barium manganese antimonide (BaMnSb₂) (space group I4/mmm) by r²SCAN+rVV10 (remark: metallic, and in good metals electrons carry most of the heat) → bulk modulus divided by modulus of rigidity 1.41, speed of longitudinal sound waves 3.72 km s⁻¹, shear wave velocity 2.25 km s⁻¹, average sound velocity 2.48 km s⁻¹, Debye temperature (Θ_D) 237 K, κ_min 0.47 W/(m K)
yttrium nickel ruthenium boride (YNiRu₂B) (space group P4/mmm) by r2SCAN (remark: metallic, and in good metals electrons carry most of the heat) → bulk modulus divided by modulus of rigidity 1.93, speed of longitudinal sound waves 6.10 km s⁻¹, shear wave velocity 3.38 km s⁻¹, average sound velocity 3.76 km s⁻¹, Debye temperature (Θ_D) 466 K, κ_min 1.2 W/(m K)
Sn₂OF₅ (space group C2/m) by r2SCAN → bulk modulus divided by modulus of rigidity 2.18, speed of longitudinal sound waves 4.26 km s⁻¹, shear wave velocity 2.27 km s⁻¹, average sound velocity 2.54 km s⁻¹, Debye temperature (Θ_D) 312 K, κ_min 0.83 W/(m K)
zirconium cobalt germanide (Zr₄Co₃Ge) (space group Pm) by r2SCAN (remark: metallic, and in good metals electrons carry most of the heat) → bulk modulus divided by modulus of rigidity 2.64, speed of longitudinal sound waves 5.01 km s⁻¹, shear wave velocity 2.51 km s⁻¹, average sound velocity 2.82 km s⁻¹, Debye temperature (Θ_D) 326 K, κ_min 0.84 W/(m K)
nickel gallium germanide (Ni₉Ga₂Ge) (space group P4/mmm) by r2SCAN (remark: metallic, and in good metals electrons carry most of the heat) → bulk modulus divided by modulus of rigidity 2.07, speed of longitudinal sound waves 6.06 km s⁻¹, shear wave velocity 3.29 km s⁻¹, average sound velocity 3.67 km s⁻¹, Debye temperature (Θ_D) 490 K, κ_min 1.4 W/(m K)
Sr4Bi2S (space group Cmce) by r²SCAN+rVV10 → bulk modulus divided by modulus of rigidity 1.83, speed of longitudinal sound waves 3.38 km s⁻¹, shear wave velocity 1.90 km s⁻¹, average sound velocity 2.12 km s⁻¹, Debye temperature (Θ_D) 188 K, κ_min 0.36 W/(m K)
HfK₂Br₂Cl₄ (space group C2/m) by r²SCAN+rVV10 → bulk modulus divided by modulus of rigidity 3.29, speed of longitudinal sound waves 2.52 km s⁻¹, shear wave velocity 1.17 km s⁻¹, average sound velocity 1.32 km s⁻¹, Debye temperature (Θ_D) 128 K, κ_min 0.29 W/(m K)
yttrium iron aluminum oxide (Y₂FeAlO₆) (space group P2₁/c) by r²SCAN+U → bulk modulus divided by modulus of rigidity 1.91, speed of longitudinal sound waves 7.91 km s⁻¹, shear wave velocity 4.39 km s⁻¹, average sound velocity 4.89 km s⁻¹, Debye temperature (Θ_D) 659 K, κ_min 1.9 W/(m K)
manganese uranium selenide (MnUSe₃) (space group Cmcm) by r2SCAN → bulk modulus divided by modulus of rigidity 2.15, speed of longitudinal sound waves 3.90 km s⁻¹, shear wave velocity 2.09 km s⁻¹, average sound velocity 2.34 km s⁻¹, Debye temperature (Θ_D) 244 K, κ_min 0.55 W/(m K)
barium gold arsenide (BaAu₂As₄) (space group Fddd) by r²SCAN+rVV10 → bulk modulus divided by modulus of rigidity 3.31, speed of longitudinal sound waves 2.82 km s⁻¹, shear wave velocity 1.31 km s⁻¹, average sound velocity 1.48 km s⁻¹, Debye temperature (Θ_D) 150 K, κ_min 0.35 W/(m K)
Ti₄Co₅In intermetallic (space group P4/mmm) by r2SCAN (remark: metallic, and in good metals electrons carry most of the heat) → bulk modulus divided by modulus of rigidity 1.70, speed of longitudinal sound waves 6.12 km s⁻¹, shear wave velocity 3.51 km s⁻¹, average sound velocity 3.90 km s⁻¹, Debye temperature (Θ_D) 485 K, κ_min 1.3 W/(m K)
Cu₃Ag intermetallic (space group C2/m) by r2SCAN (remark: metallic, and in good metals electrons carry most of the heat) → bulk modulus divided by modulus of rigidity 3.48, speed of longitudinal sound waves 4.53 km s⁻¹, shear wave velocity 2.06 km s⁻¹, average sound velocity 2.33 km s⁻¹, Debye temperature (Θ_D) 295 K, κ_min 0.87 W/(m K)